Calculated properties

compound & space group & case & functional & remark & highest-frequency Γ mode without LO–TO splitting [1/cm] \\
\hline
intermetallic ScRhAu$_2$ & P4/mmm & ε_[110] = -3%, uniaxial & r2SCAN & without LO-TO splitting & 224 \\